Simulation summary

1. AlB$_{3}$N$_{2}$Sb$_{2}$ (space group Pmm2): rev-vdW-DF2 unit cell volume 120.3 Å³, number of formula units Z 1
2. MgTl2SnS4 (space group I-42m): r²SCAN unit cell volume 410.9 Å³, number of formula units Z 2, volume per atom 25.68 Å³
3. NaIr$_{2}$Ga$_{2}$ intermetallic (space group P4/nmm): r²SCAN unit cell volume 177.4 Å³, number of atoms in the cell 10, volume per atom 17.74 Å³
4. Ni2Cu3Al3 (space group C2/m): vdW-DF-cx unit cell volume 195.8 Å³, number of atoms in the cell 16
5. Ho$_{3}$Cu$_{6}$Sn$_{5}$ intermetallic (space group Immm): r²SCAN unit cell volume 532.8 Å³, number of formula units Z 2
6. cubic BaFeO3 (space group Pm-3m): LDA unit cell volume (Z = 1) 56.99 Å³
7. Ga$_{2}$PAs (space group R$\bar{3}$m): vdW-DF unit cell volume (hexagonal axes) 243.7 Å³, number of formula units Z 3
8. barium gold arsenide (Ba$_{3}$Au$_{3}$As$_{2}$) (space group Cmcm): r²SCAN+rVV10 unit cell volume 940.5 Å³, number of atoms in the cell 32